Computed values

| crystal | theory | remark | result |
|---|---|---|---|
| cubic Ag (110)/rhombohedral GaF3 (10-14) | r2SCAN+rVV10 with HSE06 band edges | this method failed a lab check: a barrier's change between two metals on one substrate | electron Schottky barrier 0.250 eV; hole Schottky barrier 7.51 eV |
| MoP/β-Ga2O3 (010) | r2SCAN with HSE06 band edges | this method failed its lab check | electron Schottky barrier 0.07 eV; hole Schottky barrier 4.12 eV |
| amorphous Ta0.6Zn0.4O1.63N0.18/Ge stack | r2SCAN with hybrid band edges | a learned potential made the glass; this method failed its lab check | conduction band offset (CBO, Ta0.6Zn0.4O1.63N0.18 relative to Ge) 1.821 eV; valence band offset (VBO, hole barrier) 2.585 eV |
| Ibam V6Si5(010) on P63mc CdSe(11-20) | r2SCAN+rVV10 with HSE06 band edges | this method failed a lab check: a barrier's change between two metals on one substrate | electron Schottky barrier 0.13 eV; hole Schottky barrier 1.33 eV |
| NbGe2/Si (001) | r2SCAN with HSE06 band edges | - | electron Schottky barrier 0.43 eV; hole Schottky barrier 0.69 eV |
| AuZn/β-Ga2O3 (001) | r2SCAN with HSE06 band edges | this method failed its lab check | electron Schottky barrier 1.23 eV; hole Schottky barrier 2.96 eV |
| Ti3C2Cl2 contact to 1L PdS2 | r2SCAN+rVV10 with HSE06 band edges | this method failed a lab check: a barrier's change between two contacts, against spectra | electron Schottky barrier 0.624 eV; hole Schottky barrier 1.613 eV |
| Ni (001)–Zr-terminated SrZrO3 (101) interface | r2SCAN+rVV10 with HSE06 band edges | - | electron Schottky barrier 2.27 eV |
| P-3m1 Ag2F(10-10) on Pn-3m SiC2N4(100) | r2SCAN+rVV10 with HSE06 band edges | this method failed a lab check: a barrier's change between two metals on one substrate | electron Schottky barrier 3.50 eV; hole Schottky barrier 2.06 eV |
| amorphous Sc0.8Zr0.2O1.6/GaN stack | r2SCAN with hybrid band edges | a learned potential made the glass; this method failed a lab check: barrier for electrons | conduction band offset (CBO, Sc0.8Zr0.2O1.6 relative to GaN) 1.446 eV |
| hexagonal PtSb (10-10)/orthorhombic InS (100) | r2SCAN+rVV10 with HSE06 band edges | this method failed a lab check: a barrier's change between two metals on one substrate | electron Schottky barrier 0.03 eV; hole Schottky barrier 1.86 eV |
| hexagonal Os (0001)/cubic BaSe (100) | r2SCAN+rVV10 with HSE06 band edges | this method failed a lab check: a barrier's change between two metals on one substrate | electron Schottky barrier 0.278 eV; hole Schottky barrier 2.39 eV |
| Ga/AlP (001) | r2SCAN with HSE06 band edges | this method failed a lab check: a barrier's change between two contacts on one III–V crystal; this method failed a lab check: a barrier's change between two nitrides or other such compounds on Si or Ge | electron Schottky barrier 0.84 eV; hole Schottky barrier 1.42 eV |
| Pnma Co2Si(100) on P2/c InTaO4(010) | r2SCAN+rVV10 with HSE06 band edges | this method failed a lab check: a barrier's change between two metals on one substrate | electron Schottky barrier 1.69 eV; hole Schottky barrier 3.67 eV |
| amorphous Al0.8Y0.2O1.29N0.14 on 4H-SiC | r2SCAN with hybrid band edges | a learned potential made the glass; this method failed a lab check: barrier for electrons | conduction band offset (CBO, Al0.8Y0.2O1.29N0.14 relative to 4H-SiC) 0.935 eV |
| orthorhombic V2C (010)/orthorhombic GeSe (100) | r2SCAN+rVV10 with HSE06 band edges | this method failed a lab check: a barrier's change between two metals on one substrate | electron Schottky barrier 0.396 eV; hole Schottky barrier 0.936 eV |
| hexagonal AuSn (10-10)/tetragonal MnO2 (100) | r2SCAN+rVV10 with HSE06 band edges | this method failed a lab check: a barrier's change between two metals on one substrate | electron Schottky barrier 0.316 eV; hole Schottky barrier 1.46 eV |
| Sb/AlGaAs2 (110) | r2SCAN with HSE06 band edges | this method failed a lab check: a barrier's change between two contacts on one III–V crystal; this method failed a lab check: a barrier's change between two nitrides or other such compounds on Si or Ge | electron Schottky barrier 0.79 eV; hole Schottky barrier 0.95 eV |
| R-3m Bi3Se4(0001) on P63mc BeO(10-10) | r2SCAN+rVV10 with HSE06 band edges | this method failed a lab check: a barrier's change between two metals on one substrate | electron Schottky barrier 5.98 eV; hole Schottky barrier 3.61 eV |
| Sn (100)–AlF3 (10−10) interface | r2SCAN+rVV10 with HSE06 band edges | - | electron Schottky barrier 1.85 eV |
| Fm-3m Ir2P(111) on P-3m1 ZrSe2(0001) | r2SCAN+rVV10 with HSE06 band edges | this method failed a lab check: a barrier's change between two metals on one substrate | electron Schottky barrier 0.14 eV; hole Schottky barrier 0.71 eV |
| hexagonal Ti (0001)/orthorhombic Gd3NbO7 (100) | r2SCAN+rVV10 with HSE06 band edges | this method failed a lab check: a barrier's change between two metals on one substrate; 4f levels left out | electron Schottky barrier 0.28 eV; hole Schottky barrier 3.98 eV |
| Pd(111) on MgWO4(010) (wolframite structure) | r2SCAN+rVV10 with HSE06 band edges | - | electron Schottky barrier 1.35 eV |
| amorphous Ti0.5Zr0.5O1.71N0.19/4H-SiC stack | r2SCAN with hybrid band edges | a learned potential made the glass; this method failed a lab check: barrier for electrons | conduction band offset (CBO, Ti0.5Zr0.5O1.71N0.19 relative to 4H-SiC) -0.494 eV |